spinel Co2TiO4 (space group Fd-3m); r2SCAN+U; energy above competing phases 32 meV/atom
CCuNaO₃ (space group P2₁/m), gap: HSE06, wavelength: 589, thickness: 500; r2SCAN with independent particles and HSE06's gap, at long wavelengths; long-wave refractive index by independent particles 1.84; long-wave birefringence by independent particles 0.284
rubidium pentafluoroaluminate (space group P4/mmm); PBE; density 3.18 g/cm³; energy above competing phases -20 meV/atom; cohesive energy 4.57 eV/atom
nickel monoaluminide (space group R3̄m); PBEsol; density 5.838 g/cm³; mean distance to the nearest neighbour 2.482 Å; lattice constant a 2.699 Å; lattice constant c 11.59 Å; mean distance from the Al site to its 12 nearest neighbours 2.590 Å; vs measured: NiAl (Pm-3m): density = 5.86 g/cm³
AuK₂ (space group I4/mcm); r²SCAN; density 3.76 g/cm³; cohesive energy 1.91 eV/atom; states at Fermi level 0.42 per eV per atom
Co₂O₅Rb₂ (space group R32); r2SCAN+U; density 3.37 g/cm³
NiAs-type PtSb (space group P63/mmc); PBEsol; lowest optical phonon at the zone centre (negative if imaginary) 53.44 cm⁻¹; resistivity from phonons at 300 K (in the basal plane) 15.62 μΩ cm; electrons' mean free path at 300 K 6.709 nm
ordered Ge₁.₅Si₁.₅C (space group P3m1), (112̄0) face, 8.4 Å film; PBE; work function 4.35 eV
lead sulfide (space group Pnma); r2SCAN+rVV10; density 7.58 g/cm³; energy above competing phases 14 meV/atom; cohesive energy 3.75 eV/atom; vs measured: PbS (Fm-3m): cohesive energy = 574.2 kJ/mol (standard enthalpy of atomisation at 298 K); PbS (cubic, Fm-3m): density = 7.6 g/cm³ (298 K)
neodymium gallate (space group R3̄c); PBEsol; energy of formation -2.71 eV/atom
AlHSiSr (space group P3̄m1); an independent-particle absorption spectrum (r2SCAN+D3, shifted to HSE06's gap) (remark: by direct transitions alone, 0.14 eV above the indirect gap); photon energy at which absorption reaches 1 per μm 0.85 eV
boron nitride (space group P6̄m2), nanosheet, 1 layer; rev-vdW-DF2; cleavage energy 0.34 J/m2
HfS₂Se₄Zr₂ (space group C2/m); r2SCAN+rVV10; density 5.55 g/cm³; energy above competing phases 9 meV/atom; cohesive energy 5.60 eV/atom
cesium hexafluorotantalate (space group R3̄); HSE06; theoretical least direct gap 8.74 eV; density 4.41 g/cm³
CsCuSe₃Th (space group Cmcm); r2SCAN+rVV10; net moment 0.00 μB/atom
Ga₂O₈Sr₃Ti (space group Pm); r²SCAN; energy of formation -2.88 eV/atom